[DFT (r2SCAN)] Sn3ZnPd4Sr2 in P-4m2, #115: volume-normalized absorption cross section of a small nanosphere in water (400–700 nm) = 35 μm²/μm³, volume-normalized absorption cross section of a small nanosphere in water (700–1350 nm) = 5.2 μm²/μm³
[r2SCAN+D4] VIrI6 in P-31m, #162: heat of formation = -0.43 eV atom⁻¹